DFT results

Formula  Space group  Theory  Electron-phonon coupling constant λ  Electron mean free path at 300 K [nm]
B19 AuCd  Pmma, No. 51  DFT (PBEsol)  0.403  15.10
AgCaNi  Imma, No. 74  r2SCAN meta-GGA  0.210  10.40
RuV3  Pm-3n, No. 223  r2SCAN meta-GGA  0.529  3.368